Q: What does r2SCAN shifted to the HSE06 gap give for TiRuOsSi in F-43m?
A: The refractive index n (λ → ∞) is 4.38, the optical permittivity ε_opt is 19.2, the n at 589 nm is 5.17, the energy at which direct absorption first reaches 1 per micrometre is 1.91 eV, the theoretical energy difference ΔE (absorption onset minus band gap) is 1.19 eV and the energy at which direct absorption first reaches 10 per micrometre is 2.51 eV.

Q: What does r2SCAN+rVV10 with HSE06 band edges give for the rhombohedral CaCN2 (11-20)/tetragonal AlGaAs2 (112) [zincblende (110)] interface?
A: The valence band offset (CaCN2 relative to AlGaAs2) is -1.74 eV and the conduction band offset (CaCN2 relative to AlGaAs2) is 1.37 eV.

Task: estimate the B1WC result for BeCu2ZrS4 in Fmm2.
Answer: theoretical energy band gap 2.3 eV

Q: What does SevenNet-l3i5 (machine-learned potential) give for TiPdZnAl in F-43m?
A: The lowest optical phonon frequency at Γ (imaginary shown as negative) is 111.8 cm-1.